{"compound": "Al2 N1 P1", "space_group": "R3m, rhombohedral", "system": "biaxially strained by +0.8% in the (10-10) plane", "method": "PBEsol+D3", "strain energy [meV per atom]": 1.375, "mean in-plane stress (negative in compression) [GPa]": 1.889}
{"compound": "Pt1 Se3 Ta1 Te1", "space_group": "Cm, monoclinic", "system": "biaxially strained by -1.2% in the (100) plane", "method": "rVV10", "strain energy [meV per atom]": 2.410, "mean in-plane stress (negative in compression) [GPa]": -1.380}
{"compound": "Se2 Te1", "space_group": "R-3m, rhombohedral", "system": "biaxially strained by +1% in the (0001) plane", "method": "CHGNet 0.3.0+D3(BJ) (machine-learned potential)", "remark": "doubtful: it relaxed to a cell whose proportions differ from the given one's by over 8%", "strain energy [meV per atom]": 0.504, "mean in-plane stress (negative in compression) [GPa]": 0.270}
{"compound": "γ′-gallium monoselenide", "system": "biaxially strained by -4.5% in the (0001) plane", "method": "r²SCAN+D3(BJ)", "strain energy [meV per atom]": 43.52, "mean in-plane stress (negative in compression) [GPa]": -6.717}
{"compound": "Ca2 La1 Nb1 O6", "space_group": "R3, rhombohedral", "system": "biaxially strained by +1% in the (0001) plane", "method": "DFT (PBEsol)", "strain energy [meV per atom]": 2.144, "mean in-plane stress (negative in compression) [GPa]": 2.428}
{"compound": "Pb3 Se1 Sn2 Te4", "space_group": "I4mm, tetragonal", "system": "uniaxially strained by +1.2% along [100]", "method": "r²SCAN+rVV10", "strain energy [meV per atom]": 0.763, "uniaxial tensile stress (negative in compression) [GPa]": 0.632}
{"compound": "Cs1 S2 Sc1", "space_group": "P6_3/mmc, hexagonal", "system": "uniaxially strained by -3% along [1-100]", "method": "rVV10", "strain energy [meV per atom]": 5.429, "uniaxial tensile stress (negative in compression) [GPa]": -2.226}
{"compound": "GaAlP2", "space_group": "P-4m2", "system": "+1.5% uniaxial strain along [100]", "method": "GFN1-xTB (tight binding)", "strain energy [meV per atom]": 1.516, "uniaxial tensile stress (negative in compression) [GPa]": 1.468}
{"compound": "Cd3 S2 Te1", "space_group": "Cm, monoclinic", "system": "+4.5% equibiaxial strain in (001), other strain components zero", "method": "Stillinger-Weber (force field)", "strain energy [meV per atom]": 42.09, "mean in-plane stress (negative in compression) [GPa]": 5.041}
{"compound": "Al6 As1 P2 Sb3", "space_group": "P3m1, trigonal", "system": "+3% equibiaxial strain in (11-20), other strain components zero", "method": "optB88-vdW", "strain energy [meV per atom]": 20.02, "mean in-plane stress (negative in compression) [GPa]": 3.947}
{"compound": "thortveitite-type scandium pyrosilicate", "system": "uniaxially strained by -0.5% along [001]", "method": "MACE-MPA-0+D3(BJ) (machine-learned potential)", "strain energy [meV per atom]": 0.148, "uniaxial tensile stress (negative in compression) [GPa]": -0.815}
{"compound": "C1 N1 Nb1 W1", "space_group": "Pm, monoclinic", "system": "-1.5% equibiaxial strain in (001), other strain components zero", "method": "r2SCAN meta-GGA", "remark": "doubtful", "strain energy [meV per atom]": 9.416}